Computed values

Ta2AlC in R3m by DFT (PBEsol) => volume of the unit cell (hexagonal axes) 169.4 Å³, number of atoms in the cell 12
LaBiO2Cl2 in P4mm, no. 99 by PET-OMAD-S (machine-learned potential) => volume of the unit cell (Z = 1) 113.3 Å³, volume per atom 18.88 Å³
chalcopyrite copper gallium diselenide by DFT-LDA => volume of the unit cell 335.6 Å³, number of formula units Z 4, volume per atom 20.97 Å³
WZrS3Te in P-6m2, no. 187 by PBE+D3(BJ) => volume of the unit cell 245.6 Å³, number of atoms in the cell 12
LaPtAl11 in C2/m, no. 12 by DFT (r2SCAN) => volume of the unit cell 450.6 Å³, number of atoms in the cell 26
FeCo2Ga in Fm-3m by hybrid DFT (HSE06) => volume of the unit cell (Z = 4) 195.6 Å³
Ba2CrSbO6 in Fm-3m, no. 225 by PBE+U => volume of the unit cell 542.8 Å³, number of atoms in the cell 40
CoIrSi4 in P4/mmm, no. 123 by PET-OMat-S (machine-learned potential) => volume of the unit cell 85.29 Å³, number of atoms in the cell 6
Ba4Mg4AsP3O2 in Amm2 by DFT (PBEsol) => volume of the unit cell (Z = 2) 622.1 Å³
CuAl2Cr3Se8 in R3m, no. 160 by DFT (r2SCAN) => volume of the unit cell (hexagonal axes) 867.7 Å³, number of atoms in the cell 42, volume per atom 20.66 Å³
GePtO4 in I41md, no. 109 by MACE-MPA-0 (machine-learned potential) => volume of the unit cell (24 atoms) 254.7 Å³
Hf2Ni3Si4 in P-3m1 by SCAN => volume of the unit cell (Z = 1) 134.2 Å³
NbNi2Al3 in P4/mmm, no. 123 by DFT (r2SCAN) => volume of the unit cell 79.98 Å³, number of formula units Z 1
LuBi3O6 in R-3, no. 148 by DFT (r2SCAN) => volume of the unit cell (hexagonal axes, 60 atoms) 1013 Å³, volume per atom 16.89 Å³
Ni3S4 in C2/m by PET-MAD-S 1.6 (machine-learned potential) => volume of the unit cell (14 atoms) 201.3 Å³, volume per atom 14.38 Å³
B2 MgAg in Pm-3m, no. 221 by OFR2 => volume of the unit cell 35.08 Å³, number of formula units Z 1
ThHf3Pd12 in P-3m1, no. 164 by DFT (r2SCAN) => volume of the unit cell (16 atoms) 263.3 Å³
In6N4PAs in P3m1, no. 156 by optB88-vdW => volume of the unit cell 239.8 Å³, number of formula units Z 1
InGa5P4As2 in P3m1 by DFT-LDA => volume of the unit cell (Z = 1) 258.5 Å³
Ir3Si in P4/mmm by DFT (r2SCAN) => volume of the unit cell 54.45 Å³, number of atoms in the cell 4
C2H8IN in C2/m, no. 12 by PET-MAD-S 1.6+D3(BJ) (machine-learned potential) => volume of the unit cell 535.8 Å³, number of atoms in the cell 48
CsMnSb in P4/nmm, no. 129 by DFT (PBEsol) => volume of the unit cell (Z = 2) 189.6 Å³
Sn2ZrTiO6 in Pmm2, no. 25 by DFT (PBE) => volume of the unit cell 144.0 Å³, number of formula units Z 1
Rb2PdTe2 in Immm, no. 71 by DFT (r2SCAN) => volume of the unit cell 356.2 Å³, number of formula units Z 2